We ran r2SCAN on NaMgF3 (Cmcm) and found that its elastic constant (C11) is 174 GPa, its elastic constant (C12) is 33.0 GPa, its elastic constant (C13) is 24.5 GPa, its elastic constant (C22) is 103 GPa, its elastic constant (C23) is 49.6 GPa and its elastic constant (C33) is 165 GPa.
We ran r²SCAN+U on TiNa$_3$Cl$_6$ (P2$_1$/c) and found that its elastic constant (C44) is 11.6 GPa, its elastic constant (C55) is 8.9 GPa, its elastic constant (C66) is 15.3 GPa, its elastic constant (C15) is -1.3 GPa, its elastic constant (C25) is -2.5 GPa and its elastic constant (C35) is 4.8 GPa.
We ran r2SCAN on Cu$_2$Pd (I4/mmm) and found that its elastic constant (C11) is 186 GPa, its elastic constant (C12) is 156 GPa, its elastic constant (C13) is 167 GPa, its elastic constant (C33) is 185 GPa, its elastic constant (C44) is 105 GPa and its elastic constant (C66) is 107 GPa.
We ran r²SCAN+rVV10 on Y$_4$SbTeSe$_2$ (P2/m) and found that its elastic constant (C46) is 27.2 GPa.
We ran r²SCAN+rVV10 on C$_4$H$_{13}$N$_3$NiO$_6$V$_2$ (P-1) and found that its elastic constant (C24) is 1.9 GPa, its elastic constant (C25) is 1.6 GPa, its elastic constant (C26) is 10.5 GPa, its elastic constant (C34) is -2.3 GPa, its elastic constant (C35) is -0.6 GPa and its elastic constant (C36) is 1.6 GPa.
We ran r2SCAN on Zr$_7$O$_8$N$_4$ (P-1) and found that its elastic constant (C24) is 12.4 GPa, its elastic constant (C25) is -4.5 GPa, its elastic constant (C26) is 20.8 GPa, its elastic constant (C34) is 37.8 GPa, its elastic constant (C35) is 7.7 GPa and its elastic constant (C36) is -17.1 GPa.
We ran r²SCAN+U on SrVB$_2$O$_6$ (P-1) and found that its elastic constant (C44) is 37.2 GPa, its elastic constant (C55) is 36.5 GPa, its elastic constant (C66) is 89.1 GPa, its elastic constant (C14) is -15.6 GPa, its elastic constant (C15) is 25.5 GPa and its elastic constant (C16) is 3.3 GPa.
When VAgAsO$_6$ (C2/c) is calculated with r2SCAN, the elastic constant (C11) is 297 GPa, the elastic constant (C12) is 139 GPa, the elastic constant (C13) is 64.2 GPa, the elastic constant (C22) is 232 GPa, the elastic constant (C23) is 39.4 GPa and the elastic constant (C33) is 124 GPa.
When Ti$_2$S (Pnnm) is calculated with r2SCAN, the elastic constant (C44) is 119 GPa, the elastic constant (C55) is 107 GPa and the elastic constant (C66) is 66.1 GPa.
When ZrBa$_6$S$_8$ (Fm-3m) is calculated with r²SCAN+rVV10, the elastic constant (C11) is 96.0 GPa, the elastic constant (C12) is 19.6 GPa and the elastic constant (C44) is 19.7 GPa.
When In$_2$AuPd$_8$ (C2/m) is calculated with r2SCAN, the elastic constant (C11) is 231 GPa, the elastic constant (C12) is 135 GPa, the elastic constant (C13) is 106 GPa, the elastic constant (C22) is 204 GPa, the elastic constant (C23) is 136 GPa and the elastic constant (C33) is 241 GPa.
We ran r²SCAN+rVV10 on Al$_2$Ba$_3$Sb$_4$ (Pnma) and found that its elastic constant (C44) is 16.0 GPa, its elastic constant (C55) is 26.4 GPa and its elastic constant (C66) is 19.0 GPa.
When MgSnAs$_2$O$_8$ (C2/m) is calculated with r2SCAN, the elastic constant (C46) is 6.0 GPa.
We ran r2SCAN on RhNiZrHf (F-43m) and found that its elastic constant (C11) is 204 GPa, its elastic constant (C12) is 146 GPa and its elastic constant (C44) is 43.0 GPa.
When In$_2$AuCa$_3$ (P4/mmm) is calculated with r2SCAN, the elastic constant (C11) is 64.0 GPa, the elastic constant (C12) is 29.3 GPa, the elastic constant (C13) is 37.5 GPa, the elastic constant (C33) is 51.1 GPa, the elastic constant (C44) is 35.1 GPa and the elastic constant (C66) is 32.2 GPa.
When Y3Ga2Al7 (Cmmm) is calculated with r2SCAN, the elastic constant (C11) is 156 GPa, the elastic constant (C12) is 50.3 GPa, the elastic constant (C13) is 43.5 GPa, the elastic constant (C22) is 136 GPa, the elastic constant (C23) is 57.4 GPa and the elastic constant (C33) is 127 GPa.
We ran r2SCAN on K2Pt(NO2)4Br2 (P21/c) and found that its elastic constant (C44) is 11.9 GPa, its elastic constant (C55) is 12.3 GPa, its elastic constant (C66) is 7.0 GPa, its elastic constant (C15) is 1.8 GPa, its elastic constant (C25) is 0.2 GPa and its elastic constant (C35) is 2.4 GPa.
We ran r²SCAN+rVV10 on Au$_2$BaTe$_2$S$_6$ (P-1) and found that its elastic constant (C11) is 20.1 GPa, its elastic constant (C12) is 8.9 GPa, its elastic constant (C13) is 9.0 GPa, its elastic constant (C22) is 26.0 GPa, its elastic constant (C23) is 11.8 GPa and its elastic constant (C33) is 28.4 GPa.
When turquoise (CuAl$_6$(PO$_4$)$_4$(OH)$_8$·4H$_2$O) is calculated with r2SCAN, the elastic constant (C44) is 64.3 GPa, the elastic constant (C55) is 62.5 GPa, the elastic constant (C66) is 64.3 GPa, the elastic constant (C14) is 15.0 GPa, the elastic constant (C15) is 9.2 GPa and the elastic constant (C16) is 10.7 GPa.
We ran r2SCAN on FePt2Zn (P4/mmm) and found that its elastic constant (C11) is 349 GPa, its elastic constant (C12) is 112 GPa, its elastic constant (C13) is 167 GPa, its elastic constant (C33) is 272 GPa, its elastic constant (C44) is 98.5 GPa and its elastic constant (C66) is 61.1 GPa.
We ran r2SCAN on CrBaO$_4$ (P2$_1$/c) and found that its elastic constant (C44) is 19.1 GPa, its elastic constant (C55) is 14.5 GPa, its elastic constant (C66) is 17.2 GPa, its elastic constant (C15) is -0.7 GPa, its elastic constant (C25) is -5.2 GPa and its elastic constant (C35) is -6.5 GPa.
We ran r2SCAN on ZrSc$_2$CaO$_6$ (R3) and found that its elastic constant (C11) is 299 GPa, its elastic constant (C12) is 145 GPa, its elastic constant (C13) is 97.5 GPa, its elastic constant (C33) is 220 GPa, its elastic constant (C44) is 74.6 GPa and its elastic constant (C14) is 9.9 GPa.
We ran r²SCAN+U on CaCo$_3$P$_4$O$_{14}$ (P2$_1$/c) and found that its elastic constant (C44) is 58.4 GPa, its elastic constant (C55) is 51.8 GPa, its elastic constant (C66) is 55.3 GPa, its elastic constant (C15) is -6.4 GPa, its elastic constant (C25) is 1.1 GPa and its elastic constant (C35) is 11.3 GPa.
When Pd$_2$YGe (Pnma) is calculated with r2SCAN, the elastic constant (C11) is 174 GPa, the elastic constant (C12) is 103 GPa, the elastic constant (C13) is 101 GPa, the elastic constant (C22) is 216 GPa, the elastic constant (C23) is 90.8 GPa and the elastic constant (C33) is 171 GPa.